Calculated properties

[PBEsol] Ga5AlN6 (gallium aluminum nitride) in P3m1: conventional cell volume = 134.5 Å³, number of formula units Z = 1
[r²SCAN+rVV10] SrPbS2 (strontium lead sulfide) in I4_1/amd: conventional cell volume (Z = 4) = 428.0 Å³
[PET-OMat-S (machine-learned potential)] hexagonal Li3Sb in P63/mmc: conventional cell volume = 158.5 Å³, number of formula units Z = 2
[PBE] Pd-Ga compound Pd7Ga3 in C2/m: conventional cell volume (Z = 2) = 301.6 Å³
[r²SCAN+rVV10] Y-Co-Pd compound Y4CoPd in C2/c: conventional cell volume = 593.8 Å³, number of formula units Z = 4, volume per atom = 24.74 Å³
[PBE] ZrTiC (zirconium titanium carbide) in R3m: conventional cell volume (hexagonal axes, 9 atoms) = 136.9 Å³
[r²SCAN+U] NiVO(PO4)2 in Pnma: conventional cell volume (Z = 4) = 660.4 Å³
[PET-OMAD-S+D3(BJ) (machine-learned potential)] In5GaSe6 (indium gallium selenide) in Cm: conventional cell volume = 637.3 Å³, number of atoms in the cell = 24, volume per atom = 26.55 Å³
[r²SCAN+U+rVV10] TiNb3O6 (titanium niobium oxide) in R-3: conventional cell volume (hexagonal axes) = 780.0 Å³, number of formula units Z = 6
[r²SCAN] Sr2TiFeO6 (strontium titanium iron oxide) in Fm-3m: conventional cell volume (40 atoms) = 454.2 Å³, volume per atom = 11.35 Å³
[PBE] KLiMoO4 (potassium lithium molybdenum oxide) in Cm: conventional cell volume = 489.0 Å³, number of formula units Z = 4
[r²SCAN+rVV10] Rb2LiLuSb2 (rubidium lithium lutetium antimonide) in Ibam: conventional cell volume = 851.0 Å³, number of formula units Z = 4, volume per atom = 35.46 Å³
[PBEsol] NbO (niobium oxide) in P4/nmm: conventional cell volume (Z = 2) = 45.57 Å³
[r²SCAN] CdScInO4 in Pnma: conventional cell volume = 339.9 Å³, number of atoms in the cell = 28
[HISS] GdYSc2O6 (gadolinium yttrium scandium oxide) in Pmn2_1: conventional cell volume = 245.4 Å³, number of atoms in the cell = 20
[HSE06] NaPS2 in R3m: conventional cell volume (hexagonal axes, Z = 3) = 221.4 Å³, volume per atom = 18.45 Å³
[r²SCAN+U+rVV10] MoB2O6 in Pbcm: conventional cell volume (Z = 4) = 446.4 Å³
[HSE06] Cd2Zn4SSe5 in Cm: conventional cell volume = 586.6 Å³, number of atoms in the cell = 24
[PBEsol] Sc3Ga3WO12 (scandium gallium tungsten oxide) in R3: conventional cell volume (hexagonal axes, Z = 3) = 615.6 Å³
[r²SCAN+rVV10] Cd2PoSe in P-4m2: conventional cell volume = 131.2 Å³, number of atoms in the cell = 4, volume per atom = 32.80 Å³
[r²SCAN+D3(BJ)] Nb3VSe10 (niobium vanadium selenide) in Pm: conventional cell volume (Z = 1) = 358.4 Å³
[PBE] MgSiN2 in P-6m2: conventional cell volume (Z = 1) = 40.22 Å³
[r²SCAN+rVV10] Cr2SiOSe4 in P-1: conventional cell volume = 1317 Å³, number of formula units Z = 8
[r²SCAN] body-centered cubic Mo: conventional cell volume (2 atoms) = 31.25 Å³
[r²SCAN] Cu3S2 (copper sulfide) in R-3m: conventional cell volume (hexagonal axes) = 467.4 Å³, number of atoms in the cell = 30, volume per atom = 15.58 Å³
[r²SCAN+U] NaMnIO6 in P312: conventional cell volume = 112.0 Å³, number of formula units Z = 1, volume per atom = 12.44 Å³
[PET-MAD-S 1.6 (machine-learned potential)] Ba2Zn3As2O2 in I4/mmm: conventional cell volume = 345.1 Å³, number of formula units Z = 2, volume per atom = 19.17 Å³
[r²SCAN+rVV10] MgCdI4 (magnesium cadmium iodide) in Cm: conventional cell volume = 1539 Å³, number of formula units Z = 6, volume per atom = 42.76 Å³
[r²SCAN] Zr3TaRu4B8 (zirconium tantalum ruthenium boride) in Pm: conventional cell volume = 180.0 Å³, number of formula units Z = 1, volume per atom = 11.25 Å³
[LDA] Ti-Ta compound TiTa2 in Cmcm: conventional cell volume = 200.3 Å³, number of atoms in the cell = 12
[r²SCAN+U] CrVO4 (chromium vanadium oxide) in Cmmm: conventional cell volume = 116.0 Å³, number of formula units Z = 2
[MS-PBEl] PdCuZnAl in P4mm: conventional cell volume = 53.77 Å³, number of formula units Z = 1